Computed values

- GdPtP [P-6m2, hexagonal]: r2SCAN unit cell volume (3 atoms) 58.26 Å³
- LiOsO4 [C2/m, monoclinic]: r²SCAN+rVV10 cell volume (Z = 4) 248.2 Å³, volume per atom 10.34 Å³
- GaB4As4Sb [Imm2]: LDA volume of the conventional unit cell 313.6 Å³, number of formula units Z 2
- Mo2TiSi3 [Amm2, orthorhombic]: PBEsol volume of the conventional unit cell (Z = 2) 168.2 Å³
- Tl2MoO4 [C2, monoclinic]: r²SCANh unit cell volume (Z = 4) 547.7 Å³
- Ca2GaSi [Amm2, orthorhombic]: PBEsol unit-cell volume 195.9 Å³, number of atoms in the cell 8
- WRh2Ni [I4/mmm, tetragonal]: AM05 volume of the unit cell (8 atoms) 104.5 Å³
- 2H-Si0.5Ge0.5: PBE volume of the unit cell 87.53 Å³, number of atoms in the cell 4
- Fe3Pt2Mn [P4/mmm, tetragonal]: PET-OMat-S (machine-learned potential) unit-cell volume (Z = 1) 76.59 Å³
- KSnSb [R3m, rhombohedral]: vdW-DF2 cell volume V (hexagonal axes, 9 atoms) 366.5 Å³
- K2VO2(AsO4) [P2_1, monoclinic]: r2SCAN conventional cell volume 360.6 Å³, number of formula units Z 2
- RbFeO6Cl [P312, trigonal]: HSE06 unit cell volume 120.7 Å³, number of atoms in the cell 9
- K2Na(O2)2 [Ibam, orthorhombic]: r2SCAN cell volume V 419.2 Å³, number of formula units Z 4
- MgZn2O3 [P3m1, trigonal]: rSCAN cell volume V 70.56 Å³, number of atoms in the cell 6, volume per atom 11.76 Å³
- MoCoPt2 [C2/m]: r2SCAN volume of the conventional unit cell 2030 Å³, number of atoms in the cell 144
- LiPF6 [Fm-3m, cubic]: r²SCAN0 volume of the conventional unit cell 373.8 Å³, number of atoms in the cell 32
- ordered Zn0.25Hg0.75Se [Cm, monoclinic]: PET-OMat-S+D3(BJ) (machine-learned potential) volume of the conventional unit cell 442.7 Å³, number of atoms in the cell 16
- KI [Fm-3m, cubic]: rSCAN unit cell volume 355.7 Å³, number of atoms in the cell 8
- HfNb2Au [P4/mmm, tetragonal]: r2SCAN cell volume 74.97 Å³, number of atoms in the cell 4
- Mg3Mn2FePt6 [Cmmm]: PBEsol (remark: not the ground state; doubtful: it relaxed to a cell whose proportions differ from the given one's by over 8%) unit cell volume (Z = 2) 353.9 Å³
- IrPtCu2Al4 [P3m1, trigonal]: HISS+SOC unit cell volume (8 atoms) 116.2 Å³
- Fr2RbHg2F7 [I4/mmm]: r2SCAN unit cell volume 506.2 Å³, number of formula units Z 2
- MnFe2PdNi2 [P4/mmm, tetragonal]: SevenNet-0 (machine-learned potential) unit cell volume 74.52 Å³, number of formula units Z 1, volume per atom 12.42 Å³
- Be3WMo2N6 [P3m1, trigonal]: r2SCAN unit cell volume 105.8 Å³, number of formula units Z 1, volume per atom 8.820 Å³
- BaHg2SnO5 [P3m1, trigonal]: revPBE+D3(BJ) unit-cell volume (Z = 1) 142.6 Å³
- MnNi5 [Amm2, orthorhombic]: MACE-MPA-0 (machine-learned potential) unit cell volume (Z = 2) 134.4 Å³, volume per atom 11.20 Å³
- GeSn3S6Te2 [P3m1, trigonal]: rev-vdW-DF2 unit cell volume 291.2 Å³, number of formula units Z 1
- C10H20N6NiO8S2 [P-1, triclinic]: rVV10 unit-cell volume (Z = 1) 427.4 Å³
- Sr3SnTi2O9 [P4/mmm, tetragonal]: PBE+U unit cell volume 195.5 Å³, number of atoms in the cell 15
- LaCuO2 [C2/m, monoclinic]: MACE-MPA-0 (machine-learned potential) unit cell volume (Z = 2) 147.4 Å³
- Sr5Bi2Sb2 [Cmce, orthorhombic]: r²SCAN+rVV10 cell volume (36 atoms) 1301 Å³
- Hf4CN3 [Pmmm, orthorhombic]: r²SCAN+SOC cell volume V 94.41 Å³, number of atoms in the cell 8